First-principles data

Within PBEsol, BiSbGa2O6 [Cm, #8] is found to have a unit cell volume (20 atoms) of 257.8 Å³ and a volume per atom of 12.89 Å³.
Within r²SCAN, Ca4Nd4Cu3Al2O16 [Cmcm, #63] is found to have a unit cell volume of 1390 Å³ and a number of formula units Z of 4.
Within PBEsol, RbK3Cu4O4 (rubidium potassium copper oxide) [Imm2, #44] is found to have a unit cell volume of 519.1 Å³ and a number of atoms in the cell of 24.
Ag2TaNbO6 [P21/c] was studied in r²SCAN, where its unit cell volume equals 242.2 Å³ and its number of formula units Z equals 2.
Within PBE, Ba2BiTaS6 (barium bismuth tantalum sulfide) [Fm-3m, #225] is found to have a unit cell volume of 1081 Å³ and a number of atoms in the cell of 40.
Within PBE, LiLaAg2 [P4/mmm] is found to have a unit cell volume (Z = 1) of 95.40 Å³.
Bi5Ga2O12 (bismuth gallium oxide) [C2/m, #12] was studied in r²SCAN, where its unit cell volume (38 atoms) equals 513.0 Å³ and its volume per atom equals 13.50 Å³.
A15 Mo3Sn [Pm-3n, #223] was studied in r2SCAN+rVV10, where its unit cell volume equals 131.7 Å³ and its number of formula units Z equals 2.
Within PBEsol, Mg6MnAs2 (magnesium manganese arsenide) [P-62c, #190] (remark: not the ground state) is found to have a unit cell volume of 358.7 Å³ and a number of formula units Z of 2.
Within PBEsol, Ba2SeH2 [P-3m1] is found to have a unit cell volume (Z = 1) of 131.1 Å³ and a volume per atom of 26.22 Å³.
Within PET-MAD-S 1.6 (machine-learned potential), Ga5AlP2Sb4 [C2, #5] is found to have a unit cell volume of 617.2 Å³, a number of atoms in the cell of 24 and a volume per atom of 25.72 Å³.
FeNiF6 (iron nickel fluoride) [R-3, #148] was studied in PBEsol, where its unit cell volume (hexagonal axes) equals 283.5 Å³, its number of atoms in the cell equals 24 and its volume per atom equals 11.81 Å³.
Within r²SCAN, Hf3SnO7 [P21/c] is found to have a unit cell volume of 558.8 Å³ and a number of atoms in the cell of 44.
SrCePdO4 (strontium cerium palladium oxide) [I4mm, #107] was studied in SevenNet-l3i5 (machine-learned potential), where its unit cell volume (14 atoms) equals 206.9 Å³.
SrPdS (strontium palladium sulfide) [I41md, #109] was studied in PBEsol0, where its unit cell volume (Z = 4) equals 249.6 Å³ and its volume per atom equals 20.80 Å³.
Pd5GeP [P4/mmm] was studied in r²SCAN, where its unit cell volume equals 104.2 Å³ and its number of formula units Z equals 1.